[PBEsol] cubic perovskite SnPbO3: unit cell volume (5 atoms) = 67.85 Å³
[r²SCAN] SnPt2Ce (space group P63/mmc): volume of the conventional unit cell = 169.8 Å³, number of atoms in the cell = 8
[r²SCAN] Sc2GeTe4 (space group C2/m): conventional cell volume (Z = 2) = 419.6 Å³
[PBEsol] AgCa2SbS4 (space group P2/m): cell volume V = 173.0 Å³, number of formula units Z = 1
[LDA] Zn3Al3As2PS3 (space group Cm): unit cell volume (24 atoms) = 480.6 Å³, volume per atom = 20.02 Å³
[rev-vdW-DF2] Cs4Ba3BiC4O12SeF3 (space group Pm): cell volume (28 atoms) = 562.2 Å³
[r2SCAN+rVV10] GdRbCl4 (space group P2/c): volume of the conventional unit cell (Z = 2) = 379.7 Å³
[PBE0] Zn4Cd2MgO7 (space group Cm): unit cell volume (Z = 2) = 298.8 Å³